Computed values

Compound & Space group & Method & Result \\
\hline
ZnAg$_{2}$O$_{2}$ & P4$_{1}$2$_{1}$2, no. 92 & HSE & unit cell volume (20 atoms) 288.2 Å³ \\
AlScBN$_{3}$ & P3m1, no. 156 & rev-vdW-DF2 & unit cell volume (12 atoms) 114.9 Å³; volume per atom 9.575 Å³ \\
Ca$_{3}$NaN & P6$_{3}$/mmc, no. 194 & r²SCAN+rVV10 & unit cell volume 297.7 Å³; number of atoms in the cell 10; volume per atom 29.77 Å³ \\
K8Bi2Se & Immm & r²SCAN+rVV10 & unit cell volume (Z = 2) 862.4 Å³ \\
lanthanum diselenide & Immm, no. 71 & r²SCAN & unit cell volume (Z = 4) 357.8 Å³ \\
Ir$_{6}$RuZr & P4/mmm, no. 123 & OFR2 & unit cell volume 117.6 Å³; number of atoms in the cell 8; volume per atom 14.71 Å³ \\
MgCdSnS3 & P3m1 & r²SCAN-L & unit cell volume 125.2 Å³; number of atoms in the cell 6 \\
HgZnSeTe & Pmm2, no. 25 & GGA-PBE & unit cell volume 119.9 Å³; number of atoms in the cell 4; volume per atom 29.96 Å³ \\
Zn$_{3}$BeTe$_{4}$ & I$\bar{4}$2m, no. 121 & PET-OMAD-S+D3(BJ) (machine-learned potential) & unit cell volume 406.8 Å³; number of atoms in the cell 16 \\
GaAl2P2Sb & Imm2 & r²SCAN & unit cell volume (Z = 2) 276.9 Å³ \\
NiMnAsP & P3m1, no. 156 & r²SCAN & unit cell volume (Z = 1) 56.36 Å³ \\
In$_{4}$Se$_{3}$S & P3m1, no. 156 & r²SCAN+D3(BJ) & unit cell volume 227.9 Å³; number of atoms in the cell 8 \\
hcp metallic silver & - & PET-MAD-S 1.6 (machine-learned potential) & unit cell volume (2 atoms) 34.94 Å³ \\
Bi2O2ICl2 & P-1 & r²SCAN+rVV10 & unit cell volume 335.3 Å³; number of atoms in the cell 14 \\
AlCsSe$_{2}$ & C2/c, no. 15 & SevenNet-l3i5 (machine-learned potential) & unit cell volume 595.8 Å³; number of atoms in the cell 16; volume per atom 37.24 Å³ \\
aluminate sodalite WAl$_{6}$Ca$_{4}$O$_{16}$ & I$\bar{4}$3m, no. 217 & r²SCAN & unit cell volume 820.8 Å³; number of atoms in the cell 54 \\